DFT results

hafnium vanadium silicide (Hf₂V₂Si₃) in P2₁/c; r2SCAN; unit cell volume: 426.2 Å³; number of formula units Z: 4
MgAl₂Se₂S₂ in C2; AM05; cell volume V (Z = 2): 332.7 Å³; volume per atom: 23.76 Å³
YbIrSn intermetallic in P6̄2m; r2SCAN; volume of the conventional unit cell (Z = 3): 187.5 Å³
MnAu₂ intermetallic in I4/mmm; LDA; unit cell volume: 92.96 Å³; number of formula units Z: 2